[r²SCAN+U] BaNd2MnO5 (I4/mcm) (remark: 4f levels left out): computed direct band gap = 2.84 eV
[DFT (r2SCAN)] Ta12P7 (P-6): (ρλ)_max (worst transport axis) = 54.5 ×10⁻¹⁶ Ω m²
[r²SCAN shifted to the HSE06 gap] As3O8Tl (P-3): static index of refraction (electronic only) = 1.85, high-frequency dielectric constant = 3.41, refractive index at 589 nm = 1.88, double refraction at long wavelengths = 0.038, refractive-index anisotropy at 589 nm = 0.043, Abbe no. = 32
[DFT (r2SCAN)] Au3Zr4 (I4/mmm): DOS at EF = 0.45 per eV per atom
[r²SCAN+rVV10 with HSE06 band edges] cubic CdS(110)/Ge(110) (remark: this method missed its lab check): CBM of CdS relative to Ge = -0.46 eV [experimental value: the interface of Ge with CdS: conduction band offset 0 eV (in size, amorphous Ge on cleaved CdS, photoemission)]
[r²SCAN+rVV10] Ag2Cl8SrTl (P2/m): energy above the hull (EAH) = 58 meV atom⁻¹, cohesive energy of the solid = 3.02 eV per atom, ρ_calc = 4.12 g/cm^3, ΔHf (incl. SOC) = -1.246 eV per atom
[DFT (r2SCAN)] CuRu3Sc2 (R-3m): d ln μ/d ln V of the magnetic moment μ = 7.01, incompressibility K = 173 GPa
[DFT (r2SCAN)] Ga2Pd8Zr (C2/m): 4p-projected electron count per Ga site in the occupied bands = 2.1, barycentre of the filled part of the Ga 4p band referenced to the Fermi energy = -3.79 eV
[DFT (r2SCAN)] La2S4ScY (P2/m): DOS at EF = 0.46 per eV per atom
[DFT (r2SCAN)] Al (Fm-3m), neutral Al vacancy, Al-rich: unrelaxed defect formation energy = 0.79 eV
[DFT-PBEsol] Al5Fe4Ni (P4/mmm): formation enthalpy = -0.44 eV per atom
[DFT-PBEsol] Au4Zn (I4/mmm): volume per atom = 16.3 Å3/atom